When Cu4FeAl5 (P4/mmm) is calculated with r²SCAN, the power reflection coefficient at 589 nm is 68.43 %, the n at 589 nm is 3.060, the Im(ñ) at 589 nm is 4.721, the n at 193 nm is 1.233 and the Im(ñ) at 193 nm is 2.237.

We ran r²SCAN on the Cl<sub>i</sub> defect in amorphous Zr<sub>16.67</sub>Si<sub>16.67</sub>O<sub>66.67</sub> (site-to-site average) (remark: the same calculation in HSE06 failed its lab check; a learned potential made the glass) and found that its (1+/0) CTL above the VBM is 1.40 eV, its (0/1-) CTL above the VBM is 0.75 eV and its (1+/1-) CTL above the VBM is 1.07 eV.

We ran LDA on Ir<sub>2</sub>RhTa (P4/mmm, #123) and found that its formation energy is -0.68 eV atom⁻¹.

We ran r2SCAN+rVV10 with HSE06 band edges on the Ga<sub>Cu</sub> defect in AlGaCu<sub>2</sub>Te<sub>4</sub> (I-4, #82) (Wyckoff position 2a (0, 0, 0)) (remark: further charges may be stable) and found that its (2+/0) CTL above the VBM is 0.70 eV and its (2+/0) CTL below the CBM is 0.89 eV.